{"formula": "orthorhombic TbSeBr", "sg": "Pmmn", "xc": "r2SCAN+rVV10", "m*_DOS,h [m0]": 2.3, "effective density of states in the valence band at 300 K [cm^-3]": 8.7e+19, "ΔE(VB1–VB2) [eV]": 0.00}